Simulation summary

When Cr5NiS8 (P2/m, no. 10) is calculated with r²SCAN, the cell volume V (14 atoms) is 233.2 Å³.

We ran PBE+D3(BJ) on ordered InSe0.75S0.25 (P3m1, no. 156) and found that its cell volume V (8 atoms) is 228.3 Å³ and its volume per atom is 28.53 Å³.

We ran r2SCAN+U on LiCrF5 (C2/c) and found that its cell volume V (28 atoms) is 384.7 Å³.

When N3YZr2 (I4/mmm, no. 139) is calculated with PBEsol, the cell volume V is 150.1 Å³ and the number of atoms in the cell is 12.

We ran r²SCAN on Hf2GaC (R3m) and found that its cell volume V (hexagonal axes) is 195.1 Å³ and its number of atoms in the cell is 12.

We ran r2SCAN+D3(BJ) on zinc-blende GaN (F-43m) and found that its cell volume V (Z = 4) is 92.86 Å³.

We ran PET-MAD-S 1.6 (machine-learned potential) on MoS4Zn (P2/c, no. 13) and found that its cell volume V is 254.4 Å³ and its number of formula units Z is 2.

When paraelectric lithium niobate (R-3c, no. 167) is calculated with PET-MAD-S 1.6 (machine-learned potential), the cell volume V (hexagonal axes) is 318.2 Å³, the number of atoms in the cell is 30 and the volume per atom is 10.61 Å³.

We ran r²SCAN on SeZr2 (P63/mmc, no. 194) and found that its cell volume V is 131.6 Å³, its number of formula units Z is 2 and its volume per atom is 21.94 Å³.

When BaVS3 (barium vanadium sulfide) (Pm-3m, no. 221) is calculated with PBEsol, the cell volume V is 101.9 Å³, the number of atoms in the cell is 5 and the volume per atom is 20.39 Å³.

We ran PET-OMat-S (machine-learned potential) on Al3PAs2 (Imm2) and found that its cell volume V is 271.2 Å³ and its number of formula units Z is 2.

We ran HSE06 on BaMn2O3 (Immm) and found that its cell volume V (12 atoms) is 169.1 Å³.

When Al2Cu (P4/mmm, no. 123) is calculated with r²SCAN, the cell volume V (Z = 1) is 47.91 Å³.

We ran MACE-MPA-0 (machine-learned potential) on chalcopyrite magnesium silicon phosphide and found that its cell volume V is 338.5 Å³ and its number of formula units Z is 4.

When Cs2F5Ni (P4/mmm, no. 123) is calculated with PBE+U, the cell volume V (Z = 1) is 177.1 Å³ and the volume per atom is 22.14 Å³.

We ran rigid-ion Morse (force field) on O6Sc2SrZr (Pmc21, no. 26) and found that its cell volume V is 244.9 Å³ and its number of formula units Z is 2.

When HfO5W (I4mm, no. 107) is calculated with PET-OMat-S (machine-learned potential), the cell volume V (Z = 2) is 277.1 Å³.

We ran BEEF-vdW on Cu3La2Pt (Pmm2, no. 25) and found that its cell volume V is 131.6 Å³ and its number of formula units Z is 1.

When Al2STe2 (Imm2, no. 44) is calculated with PET-MAD-S 1.6+D3(BJ) (machine-learned potential), the cell volume V (10 atoms) is 284.8 Å³ and the volume per atom is 28.48 Å³.

We ran r²SCAN on Al2LaPt5 (I4/mmm, no. 139) and found that its cell volume V is 266.1 Å³, its number of formula units Z is 2 and its volume per atom is 16.63 Å³.

When Br6Cu2Zr (P-3, no. 147) is calculated with optB86b-vdW, the cell volume V is 243.2 Å³ and the number of formula units Z is 1.

When GeW3 (P4/mmm, no. 123) is calculated with optPBE-vdW, the cell volume V (Z = 1) is 63.69 Å³.

When GeIn2Li2S6 (Cc, no. 9) is calculated with B3LYP, the cell volume V is 1075 Å³ and the number of formula units Z is 4.

We ran HSE06 on RbK4AgSb2 (R-3m) and found that its cell volume V (hexagonal axes) is 926.1 Å³, its number of atoms in the cell is 24 and its volume per atom is 38.59 Å³.

We ran r²SCAN on Ce2MgCu2 (P4/mbm) and found that its cell volume V (Z = 2) is 234.2 Å³ and its volume per atom is 23.42 Å³.

When Cu3B6O12·H2O (Fdd2, no. 43) is calculated with r²SCAN, the cell volume V (192 atoms) is 1509 Å³ and the volume per atom is 7.860 Å³.

We ran r²SCAN on AsGa3Sb2 (Cm, no. 8) and found that its cell volume V (Z = 2) is 320.3 Å³.

We ran PET-OMAD-S (machine-learned potential) on Cd3Pb2Se6Zn (P4/mmm, no. 123) and found that its cell volume V is 286.0 Å³ and its number of formula units Z is 1.

When SrMgAuGe2 (I-4m2) is calculated with PET-OMat-S (machine-learned potential), the cell volume V (10 atoms) is 222.4 Å³.

We ran r2SCAN+rVV10 on YbAl2Se4 (Cccm) and found that its cell volume V (Z = 4) is 685.4 Å³.

We ran PET-OMat-S (machine-learned potential) on GeO8Sn3 (P2/m, no. 10) and found that its cell volume V is 142.7 Å³ and its number of formula units Z is 1.

We ran r2SCAN+rVV10 on Ba2ISb (R-3m, no. 166) and found that its cell volume V (hexagonal axes, Z = 3) is 542.2 Å³.